{"compound": "IrRh₇Ni₄", "space_group": "P1̄, #2", "method": "r²SCAN", "worst-axis ρ_0λ [×10⁻¹⁶ Ω m²]": 8.78, "degree of spin polarization of the current [%]": -25}
{"compound": "CuNi₂Y₅", "space_group": "I4/mcm, #140", "method": "r²SCAN", "worst-axis ρ_0λ [×10⁻¹⁶ Ω m²]": 22.3}
{"compound": "Ni₅As", "space_group": "C2/m, #12", "method": "r²SCAN", "worst-axis ρ_0λ [×10⁻¹⁶ Ω m²]": 11.1, "degree of spin polarization of the current [%]": 49}
{"compound": "AlZn₃Sr₄", "space_group": "Pmm2, #25", "method": "r²SCAN", "worst-axis ρ_0λ [×10⁻¹⁶ Ω m²]": 66.6, "degree of spin polarization of the current [%]": 12}
{"compound": "Rh₂CeP₂", "space_group": "P4/nmm, #129", "method": "r²SCAN", "worst-axis ρ_0λ [×10⁻¹⁶ Ω m²]": 29.6}
{"compound": "LaNb8O14", "space_group": "Pbam", "method": "r²SCAN", "worst-axis ρ_0λ [×10⁻¹⁶ Ω m²]": 189}
{"compound": "GaAu₁₄Ge", "space_group": "Amm2, #38", "method": "r²SCAN", "worst-axis ρ_0λ [×10⁻¹⁶ Ω m²]": 15.2}
{"compound": "Yb₅Si₄", "space_group": "Pnma, #62", "method": "r²SCAN", "worst-axis ρ_0λ [×10⁻¹⁶ Ω m²]": 103, "degree of spin polarization of the current [%]": -68}
{"compound": "IrTaSi", "space_group": "P2₁/m, #11", "method": "r²SCAN", "worst-axis ρ_0λ [×10⁻¹⁶ Ω m²]": 67.6}
{"compound": "RuV₂Si", "space_group": "Ama2, #40", "method": "r²SCAN", "worst-axis ρ_0λ [×10⁻¹⁶ Ω m²]": 12.3}
{"compound": "BiAu₅Ag₆", "space_group": "Cmmm, #65", "method": "r²SCAN", "worst-axis ρ_0λ [×10⁻¹⁶ Ω m²]": 17.8}
{"compound": "NbNi4Ge2", "space_group": "P42/mnm", "method": "r²SCAN", "worst-axis ρ_0λ [×10⁻¹⁶ Ω m²]": 19.7}
{"compound": "CoZn15", "space_group": "P-6m2", "method": "r²SCAN", "worst-axis ρ_0λ [×10⁻¹⁶ Ω m²]": 14.8, "degree of spin polarization of the current [%]": 43}
{"compound": "Y₆CTe₅", "space_group": "C2/m, #12", "method": "r2SCAN+rVV10", "worst-axis ρ_0λ [×10⁻¹⁶ Ω m²]": 25.2}
{"compound": "MgNi3P2", "space_group": "C2/m", "method": "r²SCAN", "worst-axis ρ_0λ [×10⁻¹⁶ Ω m²]": 28.6}
{"compound": "Sc3MgZn8", "space_group": "P3m1", "method": "r²SCAN", "worst-axis ρ_0λ [×10⁻¹⁶ Ω m²]": 27.9}
{"compound": "Pd5AuSn3", "space_group": "P63/mcm", "method": "r²SCAN", "worst-axis ρ_0λ [×10⁻¹⁶ Ω m²]": 19.7}
{"compound": "Cu₂CaBS₄", "space_group": "I4̄2m, #121", "method": "r²SCAN", "worst-axis ρ_0λ [×10⁻¹⁶ Ω m²]": 28.4}
{"compound": "Pt₄Sc₄Y₅", "space_group": "I4/m, #87", "method": "r²SCAN", "worst-axis ρ_0λ [×10⁻¹⁶ Ω m²]": 34.1, "degree of spin polarization of the current [%]": 5}
{"compound": "AuSe", "space_group": "C2/c, #15", "method": "r²SCAN", "worst-axis ρ_0λ [×10⁻¹⁶ Ω m²]": 92.6}
{"compound": "MgTi2Pd4Zn", "space_group": "R-3m", "method": "r²SCAN", "worst-axis ρ_0λ [×10⁻¹⁶ Ω m²]": 10.6}
{"compound": "PtIr₂Ti", "space_group": "P4/mmm, #123", "method": "r²SCAN", "worst-axis ρ_0λ [×10⁻¹⁶ Ω m²]": 14.4}
{"compound": "BiNiY₄", "space_group": "P2₁/m, #11", "method": "r²SCAN", "worst-axis ρ_0λ [×10⁻¹⁶ Ω m²]": 49.3, "degree of spin polarization of the current [%]": 16}
{"compound": "AlGaPdNi", "space_group": "P4mm, #99", "method": "r²SCAN", "worst-axis ρ_0λ [×10⁻¹⁶ Ω m²]": 8.83}